DFT results

PBEsol gives CuAu-ordered Ga0.5Al0.5As (space group P-4m2) (uniaxially strained by -3.6% along [001]) a bulk modulus of 74 GPa.
PBEsol gives Y2ScGaO6 (space group R3) an effective mass of electrons of 0.50 m_e.
MACE-MPA-0 (machine-learned potential) gives AgCuAl2 (space group Pmm2) a wavenumber of the lowest-lying optical phonon at the Brillouin zone centre (negative if imaginary) of 91.87 cm-1.
r2SCAN gives Na2Ir3CdGe4 (space group C222) a theoretical density of 9.20 g/cm^3, an energy of cohesion of 4.27 eV/atom and a density of states at the Fermi level of 0.34 per eV per atom.
GFN1-xTB (tight binding) gives InAl2P2As (space group P3m1) a bulk modulus of 68 GPa.
PBE gives the (110) surface of HfZrZn (space group I4mm) (4.5 Å film) an electronic DOS in a window of about ±0.2 eV centered on the Fermi energy of 1.535 states/eV per atom.
r2SCAN+D4 gives HP-bismuth sesquioxide (space group P31c) a magnetic moment of 0.00 Bohr magnetons per atom.
LDA predicts that Pb2SnSe3 (space group I4/mmm) has a formation energy from the elements of -0.56 eV/atom.